Ba2CaWO6 (space group I4/m), interstitial H by r²SCAN with HSE06 band edges (remark: further charges may be stable) => 0–0 transition energy for hole capture starting from charge state 0 3.72 eV, reorganization energy for hole capture by the q = 0 defect 0.91 eV, average phonon energy ⟨ħω⟩ for hole trapping at a defect of charge 0 82 meV, lower limit of the Huang-Rhys parameter for hole capture at q = 0 11.1, classical barrier for nonradiative hole capture in charge state 0 2.19 eV, free-to-bound emission peak (radiative hole capture, initial q = 0) 2.82 eV
Bi2Al4O9 (space group Pbam), Bi vacancy by r²SCAN with HSE06 band edges => ZPL energy for electron capture by the -2 charge state 1.94 eV, reorganization energy for electron capture by the q = -2 defect 1.43 eV, mean phonon energy ħω for electron capture at q = -2 68 meV, lower bound to the Huang-Rhys S factor for electron capture at a centre in charge state -2 21.0, classical electron capture barrier ΔEb (initial charge -2) 0.05 eV
3R-AgInO2, Ni substitutional on In (NiIn) by r²SCAN with HSE06 band edges => ZPL energy for electron capture by the +1 charge state 0.88 eV, reorganization energy for electron capture by the q = +1 defect 0.62 eV, mean phonon energy ħω for electron capture at q = +1 57 meV, lower bound to the Huang-Rhys S factor for electron capture at a centre in charge state +1 11.0, classical electron capture barrier ΔEb (initial charge +1) 0.03 eV
β-Ga2O3 (space group C2/m), B on Ga's site, site 4i at 0.09 0 0.29 by r²SCAN with HSE06 band edges => ZPL energy for electron capture by the +1 charge state 3.07 eV, reorganization energy for electron capture by the q = +1 defect 1.30 eV, mean phonon energy ħω for electron capture at q = +1 69 meV, lower bound to the Huang-Rhys S factor for electron capture at a centre in charge state +1 18.8, classical electron capture barrier ΔEb (initial charge +1) 0.61 eV, PL peak position for radiative electron capture by the +1 charge state 1.77 eV
ZnAlPSe (space group R3m), P vacancy by r²SCAN with HSE06 band edges (remark: further charges may be stable) => 0–0 transition energy for hole capture starting from charge state 0 1.48 eV, reorganization energy for hole capture by the q = 0 defect 0.52 eV, average phonon energy ⟨ħω⟩ for hole trapping at a defect of charge 0 25 meV, lower limit of the Huang-Rhys parameter for hole capture at q = 0 20.7, classical barrier for nonradiative hole capture in charge state 0 0.44 eV, free-to-bound emission peak (radiative hole capture, initial q = 0) 0.96 eV
monoclinic BiTeO4 (space group C2), N substitutional on O (NO), 4c position, (x, y, z) = (0.1, 0.3, 0.36) by r²SCAN with HSE06 band edges => ZPL energy for electron capture by the 0 charge state 2.44 eV, reorganization energy for electron capture by the q = 0 defect 1.35 eV, mean phonon energy ħω for electron capture at q = 0 40 meV, lower bound to the Huang-Rhys S factor for electron capture at a centre in charge state 0 33.4, classical electron capture barrier ΔEb (initial charge 0) 0.22 eV, PL peak position for radiative electron capture by the 0 charge state 1.09 eV
monoclinic Mg2Ge3O8 (space group C2/m), O-site vacancy (VO), 8j, frac. coords. 0.11 0.23 0.87 by r²SCAN with HSE06 band edges (remark: further charges may be stable) => 0–0 transition energy for hole capture starting from charge state 0 3.18 eV, reorganization energy for hole capture by the q = 0 defect 1.52 eV, average phonon energy ⟨ħω⟩ for hole trapping at a defect of charge 0 53 meV, lower limit of the Huang-Rhys parameter for hole capture at q = 0 28.8, classical barrier for nonradiative hole capture in charge state 0 0.45 eV, free-to-bound emission peak (radiative hole capture, initial q = 0) 1.66 eV
monoclinic Cd3(AsO4)2 (space group P21/c), N substitutional on O (NO), Wyckoff position 4e at (0.08, 0.57, 0.67) by r²SCAN with HSE06 band edges (remark: further charges may be stable) => 0–0 transition energy for hole capture starting from charge state -1 2.09 eV